DFT results

Task: estimate the r²SCAN+rVV10 result for wurtzite zinc sulfide.
Answer: ionisation energy of a hydrogen-like donor 42.5 meV, orbit radius of a donor electron in the hydrogenic model 20.4 Å and static dielectric constant for point-charge screening 8.3